tetragonal Ba5Ag4In (P4/mmm) | r2SCAN meta-GGA | E above hull 42 meV/atom | E_coh per atom 2.69 eV per atom | total DOS at the Fermi energy 0.86 per eV per atom | unenhanced Sommerfeld coefficient γ 20.3 mJ/(mol K²) | calculated density 5.87 g/cc
monoclinic Ru2Co (C2/c) | PBEsol+DMFT | electronic specific heat coefficient 12.180 mJ/(mol K²)
tetragonal Cs2Sc2Sb2S (I4/mmm) | r2SCAN+rVV10 | E above hull 0.0 meV/atom | E_coh per atom 3.92 eV per atom | total DOS at the Fermi energy 0.27 per eV per atom | unenhanced Sommerfeld coefficient γ 4.48 mJ/(mol K²) | calculated density 4.48 g/cc | formation energy with SOC -1.261 eV per atom
orthorhombic TiGaSi (Cmcm) | r2SCAN meta-GGA | E above hull 26 meV/atom | E_coh per atom 4.57 eV per atom | total DOS at the Fermi energy 0.50 per eV per atom | unenhanced Sommerfeld coefficient γ 3.54 mJ/(mol K²) | calculated density 5.40 g/cc